Task: estimate the LDA result for Zn2SeTe (space group P-4m2).
Answer: mean atomic volume 25 Å³ per atom